DFT results

Compound  Space group  Theory  Remark  Result
ScVTa2O8  P2  LAK  another spin order may be lower  net magnetic moment 2.00 μB/formula unit
orthorhombic ScFeSe3  Cmc21, orthorhombic  r2SCAN+rVV10  -  total spin moment 0.00 μB/formula unit
MnNiIrSn  Pmmm  DFT (PBEsol)  another spin order may be lower  net magnetic moment per formula unit 4.06 μB
rhombohedral WVC2  R3m, rhombohedral  r2SCAN meta-GGA  the magnetic order is undecided  net moment per formula unit 0.1 μB
triclinic C7H12ClCuN5O6  P-1, triclinic  r2SCAN+rVV10  -  magnetic moment per formula unit 1.00 μB
HfCoPdGa  F-43m  r2SCAN meta-GGA  -  net magnetic moment 0.00 μB/formula unit
hexagonal Ti2ZnBaN4  P6322, hexagonal  r2SCAN meta-GGA  -  total magnetic moment per formula unit 0.00 μB
SrFe2P4  I4/mmm  DFT (PBE)  -  total spin moment 0.00 μB per formula unit
PtAuO4  R-3m  r2SCAN meta-GGA  the magnetic order is undecided  total spin moment 1.00 μB per formula unit
cubic WLi2O4  Fd-3m, cubic  r2SCAN meta-GGA  -  magnetic moment per formula unit 0.00 μB
CaNiH3  Pm-3m  revTPSS  -  net moment per formula unit 0.00 μB
orthorhombic AuLa2  Cmc21, orthorhombic  r2SCAN meta-GGA  -  magnetic moment per formula unit 0.00 μB
orthorhombic Ga3AgSr2  Pmm2, orthorhombic  r2SCAN meta-GGA  -  magnetic moment per formula unit 0.00 μB
trigonal CrGa2Te4  P-3m1, trigonal  r2SCAN meta-GGA  the magnetic order is undecided  magnetic moment 3.80 μB per formula unit
monoclinic Cu6RhAg3  Pm, monoclinic  DFT-LDA  -  net moment 0.00 μB per formula unit
orthorhombic Sc3YGe4  Pmm2, orthorhombic  r2SCAN meta-GGA  -  magnetic moment 0.00 μB/formula unit
Tl3Np2PuSe6  C2/m  r2SCAN+rVV10  -  total magnetic moment per formula unit 0.00 μB
orthorhombic Mn2KF7  Cmmm, orthorhombic  PBE+U  -  magnetic moment per formula unit 0.00 μB
orthorhombic WRb2Se4  Pnma, orthorhombic  r2SCAN+rVV10  -  magnetic moment 0.00 μB per formula unit
trigonal Cu2MgO3  P3m1, trigonal  DFT (PBE)  doubtful; another spin order may be lower  magnetic moment per formula unit 0.64 μB
orthorhombic W2Na2O7  Pmma, orthorhombic  r2SCAN meta-GGA  the magnetic order is undecided  net magnetic moment 0.82 μB per formula unit
Hf2TaMn3  R-3m  HSE03  another spin order may be lower  net magnetic moment 7.92 μB per formula unit
Hf8Ge3Si5O32  P-4  r2SCAN meta-GGA  -  net magnetic moment per formula unit 0.00 μB
MgMn6Sn6  P6/mmm  r2SCAN meta-GGA  -  total spin moment per formula unit 0.00 μB